Calculated properties

Within HSE06 with spin–orbit coupling, chalcopyrite CdSiAs2 (I-42d) is found to have an intrinsic σ/τ at 900 K of 0.00048 ×10¹⁸ per Ω m s.

tetragonal bismuthyl iodide was studied in r2SCAN with spin–orbit coupling, where its intrinsic σ/τ at 900 K equals 0.0017 ×10¹⁸ per Ω m s.